DFT results

CdTe₀.₆₈₇₅Se₀.₃₁₂₅/InSb₀.₃₇₅P₀.₆₂₅ heterostructure, (110) orientation, at the in-plane lattice constant of CdSe₀.₆₈₇₅Te₀.₃₁₂₅ by HSE06 + spin-orbit coupling -> valence-band offset (CdTe0.6875Se0.3125 minus InSb0.375P0.625) -0.385 eV, calculated bandgap of CdTe0.6875Se0.3125 1.10 eV, calculated bandgap of InSb0.375P0.625 0.218 eV